Computed values

DFT (r2SCAN) run on BeAs2 (C2/c) finished: Frohlich coupling (hole) = 0.016, Frohlich coupling (electron) = 0.021